{"compound": "CoMo4Nb5", "space_group": "P4/mmm", "method": "r2SCAN", "density of states at the Fermi level [per eV per atom]": 0.66}
{"compound": "ordered ZrGe0.5Si0.5", "space_group": "P21/m", "method": "r2SCAN", "elastic modulus c46 [GPa]": 5.3}
{"compound": "BNi2RhY", "space_group": "P4/mmm", "method": "r2SCAN", "Ni–B nearest-neighbor distance [Å]": 2.01, "Rh–B nearest-neighbor distance [Å]": 2.07, "Y–Rh nearest-neighbor distance [Å]": 2.84}
{"compound": "XeF2", "space_group": "P63/mmc", "method": "HSE06+D3", "volume [Å3/atom]": 26.3}
{"compound": "AlMnS4Zn", "space_group": "Imma", "system": "at 600 kelvin", "method": "r2SCAN", "frequency at which the normalised accumulated lattice thermal conductivity reaches 50% [cm-1]": 61, "frequency at which the normalised accumulated lattice thermal conductivity reaches 90% [cm-1]": 159}
{"compound": "TiIr", "space_group": "Pm-3m", "system": "at 12 GPa", "method": "v2-sregTM", "reflectivity R(λ = 589 nm) [%]": 43.47, "n at 589 nm": 3.641, "Im(ñ) at 589 nm": 2.055, "n at 193 nm": 1.104, "Im(ñ) at 193 nm": 2.639}
{"compound": "CdClO3V", "space_group": "Pnma", "method": "HSE06", "theoretical band gap [eV]": 4.04}
{"compound": "Rb2Se3V", "space_group": "C2/m", "method": "r2SCAN+rVV10", "conduction-band effective mass [m₀]": 3.80}
{"compound": "Rh4Pt3", "space_group": "Imm2", "method": "r2SCAN", "compression modulus [GPa]": 271}
{"compound": "amorphous Al2O3–Ta2O5–SiO2 (62.6 mol% Al2O3, 24.3 mol% Ta2O5, 13.1 mol% SiO2)", "method": "r2SCAN", "remark": "a learned potential made the glass", "formation energy [eV/atom]": -3.049}
{"compound": "Ba2Fe2Ge2N", "space_group": "C2/m", "method": "r2SCAN", "compression modulus [GPa]": 49}
{"compound": "BaMo3O10", "space_group": "P21/c", "system": "Ba vacancy", "method": "r2SCAN with HSE06 band edges", "ε(4+/3+) − Ev [eV]": 0.50, "Ec − ε(4+/3+) [eV]": 3.26, "ε(3+/2+) − Ev [eV]": 1.28, "Ec − ε(3+/2+) [eV]": 2.49, "ε(2+/2-) − Ev [eV]": 1.71, "Ec − ε(2+/2-) [eV]": 2.05}
{"compound": "AuBr2", "space_group": "P-1", "system": "temperature: 300", "method": "self-consistent phonons (a learned potential corrected by r2SCAN+rVV10, on DFT's structure as the potential relaxed it when warm)", "lowest temperature of dynamical stability from SCPH with an r2SCAN-corrected MLIP [K]": 0.0, "anharmonicity measure σ^A at 300 K without zero-point motion (SCPH, r2SCAN-corrected potential)": 0.30}
{"compound": "YNiRu2Ga4", "space_group": "R-3m", "method": "r2SCAN", "imaginary dielectric function ε2 (interband only) at 3 eV": 9.9, "imaginary dielectric function ε2 (interband only) at 5 eV": 7.7}
{"compound": "CoNiSr", "space_group": "Imma", "method": "r2SCAN", "reflectance at 450 nm [%]": 50, "reflectance at 550 nm [%]": 56, "reflectance at 633 nm [%]": 59, "reflectance at 650 nm [%]": 59}
{"compound": "Ag6ClF5", "space_group": "C2/m", "method": "r2SCAN", "electron effective mass at 8° from the normal to the ab plane [m₀]": 0.36, "electron effective mass me* along the b direction [m₀]": 0.39, "electron effective mass at 8° from the a axis [m₀]": 0.41}
{"compound": "Cu3Pt", "space_group": "Pmm2", "system": "[010] axis strained uniaxially by -3%", "experiment": "unstrained Cu3Pt (disordered fcc (A1), Fm-3m): band gap 0 eV (metallic, no gap)", "method": "PBEsol", "theoretical band gap [eV]": 0.00}
{"compound": "ClSbSe", "space_group": "P21/m", "system": "two-dimensional (2D) nanosheet, layer count 2", "method": "HSE12s", "theoretical minimum direct energy gap [eV]": 1.773}
{"compound": "Li5Pd6Ge", "space_group": "Cmmm", "method": "r2SCAN", "Pd 4d PDOS at EF (states/eV/Pd atom)": 0.13, "Ge 4s PDOS at EF (states/eV/Ge atom)": 0.049, "Ge 4p PDOS at EF (states/eV/Ge atom)": 0.53}
{"compound": "Mn2Ni3Ge", "space_group": "R-3m", "method": "r2SCAN", "maximum integrated spin magnetization within an atomic sphere [μB]": 4.02}
{"compound": "AlB2Rh5Y2", "space_group": "P4/mbm", "method": "r2SCAN", "density ρ [g cm⁻³]": 8.71, "E_hull (compound itself excluded from the hull) [meV/atom]": -26, "cohesive energy of the solid [eV/atom]": 6.06, "electronic DOS g(EF) [per eV per atom]": 0.28}
{"compound": "K2Tl3InBr6", "space_group": "C2/m", "method": "r2SCAN+rVV10", "occupied In 5s band centre relative to the VBM [eV]": -2.52, "5p orbital population per In atom (occupied states)": 0.8, "4p orbital population per Br atom (occupied states)": 5.5, "occupied Br 4p band centre relative to the VBM [eV]": -2.37}
{"compound": "tetradymite-type Hf2PTe2", "space_group": "R-3m", "method": "r2SCAN+rVV10", "free-carrier plasma frequency [eV]": 3.92, "√⟨v_F²⟩ [×10⁵ m/s]": 7.14, "resistivity–mean free path product (ρλ) [×10⁻¹⁶ Ω m²]": 23.1, "lowest free-carrier plasma energy [eV]": 1.76, "maximum plasma frequency [eV]": 4.64, "resistivity × MFP along the best axis [×10⁻¹⁶ Ω m²]": 16.4}
{"compound": "La6MnSn2S14", "space_group": "P3", "method": "r2SCAN", "valence band edge splitting ΔEv between spin channels [eV]": 0.54, "energy separation between the spin-up and spin-down conduction band minima [eV]": 0.08}